{"formula": "rhombohedral Ni₃MnO₄", "sg": "No. 166", "xc": "harmonic phonons (r2SCAN+U, with PBEsol+U's Born charges)", "r2SCAN+U vibrational entropy S_vib at 298 K [J/(mol K)]": 156.0, "minimum phonon frequency over cell-doubling q-points calculated with r2SCAN+U (negative values indicate imaginary modes) [1/cm]": 63, "ratio of upper to lower edge of the lowest phonon band gap (r2SCAN+U, 1 if no gap)": 1, "ω_max(Γ) (r2SCAN+U, no LO-TO splitting) [1/cm]": 553, "r2SCAN+U most negative phonon frequency (0 if no imaginary modes) [1/cm]": 0, "lowest ω_opt(Γ) (r2SCAN+U, < 0 if imaginary) [1/cm]": 125}
{"formula": "rhombohedral ZnCrF₆", "sg": "No. 148", "xc": "harmonic phonons (r2SCAN+U, with PBE+U's Born charges)", "r2SCAN+U vibrational entropy S_vib at 298 K [J/(mol K)]": 183.2, "minimum phonon frequency over cell-doubling q-points calculated with r2SCAN+U (negative values indicate imaginary modes) [1/cm]": 66, "ratio of upper to lower edge of the lowest phonon band gap (r2SCAN+U, 1 if no gap)": 1.04, "ω_max(Γ) (r2SCAN+U, no LO-TO splitting) [1/cm]": 643, "r2SCAN+U most negative phonon frequency (0 if no imaginary modes) [1/cm]": 0, "lowest ω_opt(Γ) (r2SCAN+U, < 0 if imaginary) [1/cm]": 127}
{"formula": "trigonal Na₅Cr(PO₄)₂F₂", "sg": "No. 147", "xc": "harmonic phonons (r2SCAN+U, with PBEsol+U's Born charges)", "r2SCAN+U vibrational entropy S_vib at 298 K [J/(mol K)]": 358, "minimum phonon frequency over cell-doubling q-points calculated with r2SCAN+U (negative values indicate imaginary modes) [1/cm]": 55, "ratio of upper to lower edge of the lowest phonon band gap (r2SCAN+U, 1 if no gap)": 1.05, "ω_max(Γ) (r2SCAN+U, no LO-TO splitting) [1/cm]": 1152, "r2SCAN+U most negative phonon frequency (0 if no imaginary modes) [1/cm]": 0, "lowest ω_opt(Γ) (r2SCAN+U, < 0 if imaginary) [1/cm]": 83}
{"formula": "K2NiF4-type Sr₂MnO₄", "xc": "harmonic phonons (r2SCAN+U, with PBE+U's Born charges)", "r2SCAN+U vibrational entropy S_vib at 298 K [J/(mol K)]": 145.6, "minimum phonon frequency over cell-doubling q-points calculated with r2SCAN+U (negative values indicate imaginary modes) [1/cm]": 73, "ratio of upper to lower edge of the lowest phonon band gap (r2SCAN+U, 1 if no gap)": 1, "ω_max(Γ) (r2SCAN+U, no LO-TO splitting) [1/cm]": 531, "r2SCAN+U most negative phonon frequency (0 if no imaginary modes) [1/cm]": 0, "lowest ω_opt(Γ) (r2SCAN+U, < 0 if imaginary) [1/cm]": 132}